Computed values

Ag2In2SeS3 (C2), In vacancy
functional: r²SCAN+rVV10 with HSE06 band edges
remark: further charges may be stable
(2+/+) thermodynamic transition level above the valence band edge: 0.05 eV
(2+/+) thermodynamic transition level below the conduction band edge: 1.29 eV

Ce$_{2}$Pt$_{2}$Pb (P4/mbm, tetragonal)
functional: r2SCAN meta-GGA
5d-projected local density of states at the Fermi level per eV per cerium atom: 0.59
4f-projected local density of states at the Fermi level per eV per cerium atom: 1.20
5d-projected local density of states at the Fermi level per eV per platinum atom: 0.14
6s-projected local density of states at the Fermi level per eV per lead atom: 0.028
6p-projected local density of states at the Fermi level per eV per lead atom: 0.42

V$_{3}$O$_{5}$F$_{3}$ (Cc, monoclinic)
functional: r²SCAN+U
electron effective mass: 3.90 mₑ

Co$_{2}$NiAgAl$_{4}$ (Cmmm, orthorhombic)
functional: r2SCAN meta-GGA
volume per atom: 12.6 Å3/atom